DFT results

Formula  Space group  Case  Method  Remark  Result  experimental value
cubic lithium zinc antimonide  -  -  r2SCAN+rVV10  -  energy of formation -0.42 eV/atom  -
CsPSe3  C2/c  -  r2SCAN+rVV10  -  volume 32.8 Å³/atom  -
AlGaP2  P3m1  -  GFN1-xTB (tight binding)  -  volume 21.9 Å³/atom  -
Cs2F6InTl  Fm-3m  -  r²SCAN  -  net moment 0.00 μB/atom  -
LiAlTiO4  Pmc21  -  r2SCAN+rVV10  -  density 3.69 g/cm³; cohesive energy 6.24 eV/atom  -
Pt3Ti  I4/mmm  neutral titanium vacancy, Ti-rich  PBE  -  defect formation energy 3.90 eV  -
rubidium azide (RbN3)  P4/mmm  +1.5% biaxial strain in the (100) plane  r²SCAN  doubtful  strain normal to the (100) plane -0.871 %  -
CsCl-type rhodium aluminide  -  -  PBEsol  -  density of states within about 0.4 eV of the Fermi level 0.282 states/eV per atom; shear modulus (Hill average) 107.5 GPa; Young's modulus (Hill average) 276.0 GPa; elastic constant C11 336.6 GPa; elastic constant C12 151.2 GPa; elastic constant C44 118.6 GPa  -
CaZnO2  I41/amd  -  PBEsol  -  mean electron mass 0.34 m_e  -
N3NbTh  R3c  -  HSE06  -  calculated least direct gap 2.79 eV  -
AlGaSb2  P3m1  start: r²SCAN  G0W0 from r2SCAN  -  least direct gap by G0W0 from r2SCAN 1.01 eV; excess of the least direct gap over the band gap by G0W0 from r2SCAN 0.00 eV  -
InSn2Yb2  P4bm  -  a learned potential, quasi-harmonic to first order, on a structure that the potential relaxed and DFT didn't  -  mean linear thermal expansion at 300 K by a learned potential 18.0 10⁻⁶/K; mean Grüneisen parameter at 300 K by a learned potential 1.52; thermal pressure coefficient at 300 K by a learned potential 2.28 MPa/K; thermal expansion along a at 300 K by a learned potential 23.9 10⁻⁶/K; thermal expansion along b at 300 K by a learned potential 23.9 10⁻⁶/K; thermal expansion along c at 300 K by a learned potential 6.0 10⁻⁶/K  -
Sr(OH)F  Pmn21  -  r2SCAN, for one domain at 0 K  -  size of the longitudinal piezoelectric coefficient d along c 8.0 pC/N  -
AgTe2Y  P-421m  hydrogen in an interstitial position  the study of a defect (r2SCAN+rVV10, against HSE06's band edges)  -  defect's formation energy in mid-gap, under the growth that favours it 1.92 eV  -
Co3Li6O7  P-31m  -  r²SCAN  -  energy of formation -1.68 eV/atom  -
HgMgS2  P-4m2  -  PET-MAD-S 1.6 (machine-learned potential)  -  lowest optical phonon at the zone centre (negative if imaginary) 54.58 cm⁻¹  -
H4S3O6Cl6  C2  -  r2SCAN+D4  -  density 2.13 g/cm³  -
SiI2  P21/m  -  r2SCAN+rVV10  -  density 4.00 g/cm³; cohesive energy 2.88 eV/atom  -
Li2Mg3Te4  P-43m  -  HSEsol  -  volume 29.8 Å³/atom  -
monoclinic iron phosphate  -  -  r2SCAN+U  -  density 2.99 g/cm³; energy above competing phases 8 meV/atom  density = 3.049 g/cm³ (γ, crystal structure)
CuMgRbSe2  I-4m2  temperature: 300, carriers: holes, doping: 19  r²SCAN  -  mobility of holes at 300 K by AMSET along the second-best axis 4 cm²/(V s); share of polar phonons in the pure crystal's scattering of holes at 300 K 97 %; mobility with 10¹⁹ holes per cm³ at 300 K by AMSET 4 cm²/(V s); conductivity with 10¹⁹ holes per cm³ at 300 K by AMSET 7 S/cm; peak figure of merit with holes at 300 K for an assumed lattice 0.64; holes' deformation potential 1.8 eV  -
BKO4Ti  P3c1  -  r²SCAN  -  density 2.94 g/cm³; cohesive energy 6.10 eV/atom  -
CdCu2HfSe4  I-42m  -  r²SCAN  -  shear modulus 16 GPa; Young's modulus 44 GPa  -
RbAuI2  I-42d  -  PBE  -  density 3.47 g/cm³; energy above competing phases 50 meV/atom; cohesive energy 2.37 eV/atom  -